First-principles data

CeSiI in P-3m1 by r2SCAN+rVV10 => largest spin moment within a sphere 0.95 μB
GaAlSb2 in P-4m2 by r2SCAN+rVV10 => bulk modulus 57 GPa
Ag₄K₂S₃ in C2/m by r2SCAN+SOC (remark: The undoped crystal's own electrons and holes change the coefficient by 10 μV/K or more up to 10¹⁹ per cm³ at 600 K and up to 10¹⁹ at 900 K, and the second set's often at heavier doping and lower temperature too. Those values hang on the gap, and on giving electrons and holes the same relaxation time. r2SCAN usually makes a gap too narrow. HSE06 gives these bands a gap of 0.88 eV) => undoped conductivity over relaxation time (third, 300 K) 0.00047 ×10¹⁸ per Ω m s, undoped conductivity over relaxation time (third, 600 K) 0.044 ×10¹⁸ per Ω m s, undoped conductivity over relaxation time (third, 900 K) 0.23 ×10¹⁸ per Ω m s
Lu2IrIn in Fm-3m by r2SCAN+rVV10 => magnetic moment 0.00 μB/atom
Fe₃MnGe₄ in R3 by r2SCAN meta-GGA => magnetic moment 0.90 μB/atom
Mg2Pt4Zn3 in C2/m by r2SCAN meta-GGA => permittivity at 633 nm (ε1) -6.9, permittivity at 633 nm (ε2) 17
PtPd₉La₃B₂ in P-3m1 by r2SCAN meta-GGA => electrons per atom (filled shells, Pt 5d) 9.1, band centre from the Fermi level (filled shells, Pt 5d) -2.90 eV, electrons per atom (filled shells, B 2p) 2.4, band centre from the Fermi level (filled shells, B 2p) -4.57 eV
CaRuCuSi2 in C2 by r2SCAN+SOC (remark: doubtful: it includes the strain energy of another functional's geometry) => energy relative to the I-4m2 order -37.87 meV/atom
FeTl₂F₅ in P4/mmm by HSE06 hybrid DFT => calculated band gap 4.12 eV
Ca₅Si₃ in I4/mcm by r2SCAN meta-GGA => elastic constant (C11) 89.2 GPa, elastic constant (C12) 24.9 GPa, elastic constant (C13) 25.9 GPa, elastic constant (C33) 61.9 GPa, elastic constant (C44) 30.5 GPa, elastic constant (C66) 47.0 GPa
Cr₂CuCaBa₂F₁₄ in C2/c, for T = 300 K by r2SCAN+U => cubic forces at classical thermal displacements percent of harmonic 19, four phonon percent of heat carrying phonons scattering 14, tunnelling percent of conductivity 34
SnVO₅P in P-1 by r2SCAN+U => elastic constant (C24) 4.8 GPa, elastic constant (C25) 6.0 GPa, elastic constant (C26) -9.3 GPa, elastic constant (C34) 14.1 GPa, elastic constant (C35) -8.5 GPa, elastic constant (C36) 14.5 GPa
GaCuI₂Br₂ in P1 by r2SCAN+rVV10 => volume 31.8 Å³/atom
AlScY in P-62m by r2SCAN meta-GGA => reflectance (450 nm) 42 %, reflectance (550 nm) 51 %, reflectance (633 nm) 58 %, reflectance (650 nm) 58 %
BaAu2GeS4 in C2221, (010) surface, ending in Ba over 2 S, from the bulk band edges by HSE06 hybrid DFT => surface ionization energy 3.61 eV
Al₅Pd₂Zr in I4/mmm by r2SCAN meta-GGA => unscreened plasma energy of free electrons 3.97 eV, least unscreened plasma energy over polarisations 2.72 eV, lowest plasmon 17.17 eV, sunlight absorbed by an opaque piece 44 %, daylight through a 10 nm film 18 %, width of hyperbolic range 0.00 eV
a-HfO₂–Ta₂O₅ (93.6 mol% HfO₂, 6.4 mol% Ta₂O₅) by r2SCAN+rVV10 (remark: a learned potential made the glass) => density 9.312 g/cm³, Young's modulus 145.288 GPa, mean coordination of the cations 6.414, mean bond length 2.095 Å, formation energy -3.631 eV/atom
cubic InP (110) on a zinc-blende BeTe (110) substrate by r2SCAN+rVV10 with HSE06 band edges => valence offset (film less substrate) -0.114 eV, conduction offset (film less substrate) -1.12 eV
La₄CaTe₅ in I4/m by r2SCAN+rVV10 => states at Fermi level with spin-orbit coupling 0.55 per eV per atom
FeCu₄La₄BaO₁₃ in P4/m by r2SCAN+rVV10 => density 7.04 g/cm³, energy above competing phases -19 meV/atom, cohesive energy 5.83 eV/atom, states at Fermi level 0.19 per eV per atom
In₂Mg₅Sr in Immm by r2SCAN meta-GGA => bulk modulus 37 GPa
ordered RuSe₀.₅S₁.₅ in P2₁ by r2SCAN meta-GGA (remark: signs depend on the cell's orientation) => piezoelectric strain coefficient (d34) 0.3 pC/N, piezoelectric strain coefficient (d36) 0.2 pC/N
CoMoTi₂ in Fm-3m by r2SCAN meta-GGA => Curie Weiss temperature -3.5 K
Rb2In2As2O7 in P-3m1 by r2SCAN+SOC => r2SCAN gap with the coupling 3.43 eV